Computed values

Cu<sub>3</sub>Si [Pmmn]
functional: DFT (r2SCAN)
a-axis plasma energy: 8.0 eV
plasma frequency along the b axis: 7.1 eV
ħω_p,c: 6.5 eV

LaPdTl [P-62m]
functional: DFT (r2SCAN)
a-axis plasma energy: 2.8 eV
ħω_p,c: 4.0 eV

Hf<sub>2</sub>TlC [P6<sub>3</sub>/mmc]
functional: PBEsol with spin–orbit coupling
intraband plasma frequency Ω<sub>p</sub>: 3.9 eV
root mean square electron velocity on the Fermi surface: 0.66 ×10⁶ m/s
sum of the spin-up and spin-down DOS at the Fermi energy: 0.23 per eV per atom
electron–phonon coupling constant λ: 0.15
electron–phonon transport coupling constant λ<sub>tr</sub>: 0.17
energy below which phonons contribute 50% of the transport coupling constant λ<sub>tr</sub>: 16 meV

Ba<sub>3</sub>Al<sub>2</sub>Ge<sub>2</sub> [Immm]
functional: DFT (r2SCAN)
intraband plasma frequency Ω<sub>p</sub>: 2.1 eV
root mean square electron velocity on the Fermi surface: 0.36 ×10⁶ m/s
ω<sub>log</sub>: 13 meV
coupling-weighted RMS phonon energy: 17 meV
λ⟨ω²⟩: 96 meV²
energy below which phonons contribute 50% of the EPC constant λ: 12 meV

Sc<sub>3</sub>Ir<sub>2</sub>PdSn<sub>3</sub> [P-62m]
functional: DFT (r2SCAN)
intraband plasma frequency Ω<sub>p</sub>: 2.3 eV
root mean square electron velocity on the Fermi surface: 0.46 ×10⁶ m/s
sum of the spin-up and spin-down DOS at the Fermi energy: 0.18 per eV per atom
electron–phonon coupling constant λ: 0.19
electron–phonon transport coupling constant λ<sub>tr</sub>: 0.27
energy below which phonons contribute 50% of the transport coupling constant λ<sub>tr</sub>: 11 meV

Ni<sub>2</sub>Si [Pmmn]
functional: DFT (r2SCAN)
intraband plasma frequency Ω<sub>p</sub>: 4.3 eV
root mean square electron velocity on the Fermi surface: 0.46 ×10⁶ m/s
ω<sub>log</sub>: 21 meV
coupling-weighted RMS phonon energy: 26 meV
λ⟨ω²⟩: 130 meV²
energy below which phonons contribute 50% of the EPC constant λ: 21 meV
experimental value: Ni2Si (Pnma): plasma energy = 2.4 eV (optical)

Ta<sub>4</sub>WMo [P4/mmm]
functional: DFT (r2SCAN)
intraband plasma frequency Ω<sub>p</sub>: 6.7 eV
root mean square electron velocity on the Fermi surface: 0.57 ×10⁶ m/s
ω<sub>log</sub>: 12 meV
coupling-weighted RMS phonon energy: 16 meV
λ⟨ω²⟩: 180 meV²
energy below which phonons contribute 50% of the EPC constant λ: 15 meV

Hf<sub>3</sub>B<sub>4</sub> [Immm]
functional: PBEsol with spin–orbit coupling
intraband plasma frequency Ω<sub>p</sub>: 4.3 eV
root mean square electron velocity on the Fermi surface: 0.49 ×10⁶ m/s
ω<sub>log</sub>: 28 meV
coupling-weighted RMS phonon energy: 43 meV
λ⟨ω²⟩: 490 meV²
energy below which phonons contribute 50% of the EPC constant λ: 20 meV